DFT results

Task: estimate the r²SCAN result for FeCoIrAl in P4mm.
Answer: unit cell volume (Z = 3) 150.1 Å³ and volume per atom 12.51 Å³